Computed values

According to DFT (r2SCAN), Cr<sub>4</sub>B<sub>3</sub>N in Cmcm has a G-modulus of 212 GPa and a Young's modulus (Y) of 507 GPa.
At the DFT (r2SCAN) level, YMg<sub>2</sub>Pd<sub>5</sub> in I4/mmm shows a G-modulus of 50 GPa and a Young's modulus (Y) of 133 GPa.
At the DFT (r2SCAN) level, RhAsSe in P213 shows a G-modulus of 92.3 GPa, a Young's modulus (Y) of 228 GPa, a negative ratio of transverse to axial strain of 0.23, a theoretical density of 8.02 g/cm³, a bulk modulus of 143 GPa and a universal elastic anisotropy index of 0.26. In the lab, RhAsSe (pyrite-type derivative) shows a density of 8.16 g/cm³ (298 K, X-ray density).
According to DFT (r2SCAN), ScPtAu2 in I4/mmm has a G-modulus of 41.4 GPa, a Young's modulus (Y) of 114 GPa, a negative ratio of transverse to axial strain of 0.38, a theoretical density of 15.4 g/cm³, a bulk modulus of 160 GPa and a universal elastic anisotropy index of 1.9.
At the r2SCAN+rVV10 level, MgZnSe<sub>2</sub> in I-42d shows a G-modulus of 21.9 GPa, a Young's modulus (Y) of 58.4 GPa, a negative ratio of transverse to axial strain of 0.33, a theoretical density of 4.25 g/cm³, a bulk modulus of 58.5 GPa and a universal elastic anisotropy index of 1.0.
At the DFT (r2SCAN) level, Zr<sub>2</sub>TiN<sub>2</sub> in C2/m shows a G-modulus of 123 GPa, a Young's modulus (Y) of 306 GPa, a negative ratio of transverse to axial strain of 0.25, a theoretical density of 6.36 g/cm³, a bulk modulus of 203 GPa and a universal elastic anisotropy index of 0.11.
At the DFT (r2SCAN) level, Ho<sub>3</sub>Ni<sub>6</sub>In<sub>2</sub> in Im-3m shows a G-modulus of 48 GPa and a Young's modulus (Y) of 124 GPa.
According to DFT (r2SCAN), Sr<sub>2</sub>Pd<sub>3</sub>AsP<sub>2</sub> in Immm has a G-modulus of 44.7 GPa, a Young's modulus (Y) of 116 GPa, a negative ratio of transverse to axial strain of 0.30, a theoretical density of 6.63 g/cm³, a bulk modulus of 92.9 GPa and a universal elastic anisotropy index of 0.10.